Within PBEsol+DMFT at 600 K, paramagnetic, Rh2CoF12 (#148) (double counting: following, bands: pbesol, kelvin: 600) is found to have a DMFT band gap in the paramagnetic phase of 0.5 eV, a largest dynamically screened local magnetic moment along a single axis in the paramagnetic phase (DMFT) of 2.87 μB and a highest DMFT-calculated instantaneous local moment along the quantization axis of 2.90 μB.